Computed values

formula  symmetry  theory  result
HgWI6  P-1  r2SCAN+rVV10  mean atomic volume 41.0 A^3/atom
Ba2Mg12Al7  P-3  DFT-r2SCAN  Ba 5d partial density of states at the Fermi level per eV per Ba atom 0.57; Al 3p partial density of states at the Fermi level per eV per Al atom 0.92
orthorhombic CaSb$_2$O$_9$P$_2$  Pnma, #62  DFT-r2SCAN  average net Bader charge per Ca atom 1.69 e; average net Bader charge per Sb atom 2.07 e; average net Bader charge per P atom 3.86 e; average net Bader charge per O atom -1.50 e
triclinic Rb$_2$Ga$_2$O$_9$P$_2$  P$\bar{1}$, #2  DFT-r2SCAN  n(P 3p) per atom summed over filled states 1.1; occupied P 3p band center relative to the valence band maximum -4.74 eV; n(O 2p) per atom summed over filled states 5.0; occupied O 2p band center relative to the valence band maximum -2.36 eV